Crystal; Symmetry; Functional; Offset of the lowest direct bandgap above the fundamental bandgap (HSE06 hybrid functional with spin–orbit interaction) [eV]; Decrease in the HSE06 bandgap on including SOC [eV]
K2PdTe2; Immm; HSE06 with spin-orbit coupling; 1.12; 0.12
Ge2Se3; Cmc21, no. 36; HSE06 with spin-orbit coupling; 0.06; 0.02
Cs4AuSbCl10; P4/mmm; HSE06 with spin-orbit coupling; 0.00; -0.04
Cs2PdSb2; Cmcm, no. 63; HSE06 with spin-orbit coupling; 0.17; 0.02
NaAuTe; Pnma, no. 62; HSE06 with spin-orbit coupling; 0.06; 0.10
LiBiTe2; R-3m, no. 166; HSE06 with spin-orbit coupling; 0.00; 1.13
Cs2NiI6; I4/mmm, no. 139; HSE06 with spin-orbit coupling; 0.34; 0.18